| crystal | space group | method | result |
|---|---|---|---|
| Cs3SbCl7 | P4/mbm, No. 127 | r2SCAN+rVV10 | Sb spin moment magnitude (with SOC) 0.18 Bohr magnetons |
| Ba2NpS6 | P4_2/nmc, No. 137 | r2SCAN+rVV10 | Np spin moment magnitude (with SOC) 2.76 Bohr magnetons; total spin moment (SOC included) 2.86 μB per formula unit |
| FrUBr6 | R-3m, No. 166 | r2SCAN+U | U spin moment magnitude (with SOC) 1.13 Bohr magnetons |
| Cs3Cm(PO4)2 | P-3m1, No. 164 | r²SCAN | abs(ms) on Cm (SOC) 6.25 Bohr magnetons |
| NaAg2ThCl8 | P2/m, No. 10 | r2SCAN+rVV10 | Ag spin moment magnitude (with SOC) 0.22 Bohr magnetons |
| Co3Pt12Cu | P4/mmm, No. 123 | r²SCAN | Co spin moment magnitude (with SOC) 2.29 Bohr magnetons; total spin moment (SOC included) 8.83 μB per formula unit |
| RuPd3Pt12 | P4/mmm, No. 123 | r²SCAN | Ru spin moment magnitude (with SOC) 1.17 Bohr magnetons; Pd spin moment magnitude (with SOC) 0.06 Bohr magnetons; total spin moment (SOC included) 2.64 μB per formula unit |
| K3Bi3US8 | R-3m, No. 166 | r2SCAN+rVV10 | U spin moment magnitude (with SOC) 1.78 Bohr magnetons |